Computed values

crystal; symmetry; case; method; remark; result
Ag6PtCl12; R-3; -; r²SCAN+rVV10; -; "plasma frequency 0.74 eV; rms Fermi velocity 1.18 ×10⁵ m/s; resistivity times mean free path 117 ×10⁻¹⁶ Ω m²; lowest plasma frequency 0.18 eV; highest plasma frequency 0.90 eV; resistivity times mean free path along best axis 80.8 ×10⁻¹⁶ Ω m²"
RbKRhF6; P3m1, no. 156; -; r2SCAN; -; largest spin moment within a sphere 0.59 μB
gadolinium oxide hydroxide (GdO(OH)); P21/m, no. 11; -; r2SCAN; -; volume 12 Å³/atom
Fr2SnBrCl5; I4mm, no. 107; -; HSE06; -; "calculated least direct gap 3.46 eV; calculated band gap with spin-orbit coupling 3.30 eV; calculated least direct gap with spin-orbit coupling 3.30 eV"
Ag2Hf3OF12; R-3m, no. 166; -; r²SCAN shifted to the HSE06 gap; -; "refractive index at 589 nm (across c) 1.66; refractive index at 589 nm (along c) 1.68"
TiNb2O3; P4/mmm, no. 123; -; r²SCAN+U; -; net moment 0.0 μB/atom
wurtzite-stannite copper cadmium germanium sulfide; -; partner: Ag(111), face: (2 1 0); r²SCAN+rVV10; -; work of adhesion to Ag(111) by r2SCAN+rVV10 1.14 J/m²
Ag4AuTe5; I4/m; -; r²SCAN+rVV10; -; "elastic constant (C11) 109 GPa; elastic constant (C12) 41.8 GPa; elastic constant (C13) 34.2 GPa; elastic constant (C33) 144 GPa; elastic constant (C44) 11.5 GPa; elastic constant (C66) 24.5 GPa"
Si(111)/PtSi(110) heterointerface with P atoms occupying Si sites; -; areal density 1.3 × 10¹⁴ cm⁻²; r2SCAN; "an idealized interface; this method failed its lab check"; energy relative to the main interface site (in place of Si, in the interior of PtSi) 1.12 eV
ZnAl2SnN4; Pm, no. 6; -; HISS; -; calculated band gap 3.1 eV
C8H22Br2Si3; C2/c, no. 15; -; r²SCAN+rVV10; -; "elastic constant (C11) 17.3 GPa; elastic constant (C12) 4.8 GPa; elastic constant (C13) 4.7 GPa; elastic constant (C22) 17.2 GPa; elastic constant (C23) 5.4 GPa; elastic constant (C33) 14.4 GPa"
KNaTl2Cl8; I-4, no. 82; -; r²SCAN+rVV10 shifted to the HSE06 gap; -; "refractive index at 589 nm (across c) 1.92; refractive index at 589 nm (along c) 1.86"
RuPS; P21/c; -; r2SCAN; -; mean longitudinal polar phonon 49 meV
CaIr2Al10; Cmcm, no. 63; -; r2SCAN; -; "plasma frequency 2.58 eV; rms Fermi velocity 5.32 ×10⁵ m/s; resistivity times mean free path 41.7 ×10⁻¹⁶ Ω m²; lowest plasma frequency 2.35 eV; highest plasma frequency 2.77 eV; resistivity times mean free path along best axis 37.4 ×10⁻¹⁶ Ω m²"
La2CoIr3P4; P-4m2, no. 115; -; r2SCAN; -; "nearest neighbours (Ir–P) 2.36 Å; nearest neighbours (Co–P) 2.43 Å; nearest neighbours (La–P) 3.14 Å"
Li14Mn2O9; P-3, no. 147; +3% equibiaxial strain in (0001); PBEsol+DMFT; -; calculated band gap 4.3 eV
C6H5BrN2O2; Pna21, no. 33; -; r²SCAN+rVV10; -; hole mass (along c) 1.6 m_e
Sr9Ni7O21; P1, no. 1; -; r²SCAN+U; -; calculated least direct gap 1.39 eV
ScTaRu; Cmcm, no. 63; -; r2SCAN; -; states at the Fermi level 0.81 per eV per atom
Ni2PtGa3; P-3m1, no. 164; spin-restricted; r2SCAN; -; "shear modulus 25.6 GPa; Young's modulus 73.2 GPa"
Fm-3m Cu(110) on P42/ncm AuI(001), fit 2; -; -; r²SCAN+rVV10; this method failed a lab check: work of separation; work of separation 0.668 J/m²
kiddcreekite Cu6SnWS8; -; interstitial hydrogen (H_i); r²SCAN with HSE06 band edges; -; "transition level above valence band (+1/-1) 1.23 eV; transition level below conduction band (+1/-1) 0.38 eV"
SrBiSe2F; P4/nmm, no. 129; missing fluorine atom (v_F), at the chemical potential limit most favorable to the defect; r²SCAN+rVV10 with HSE06 band edges; By its imaginary polar vibration the perfect crystal would distort at 0 K, and these numbers are for the undistorted form; formation energy with Fermi level in mid gap 0.30 eV
rhombohedral lanthanum aluminium oxide; -; hafnium-on-aluminum substitution paired with a nitrogen-on-oxygen substitution (Hf_Al–N_O); HSE06; -; binding energy (positive if they attract) (between neutral defects) 3.84 eV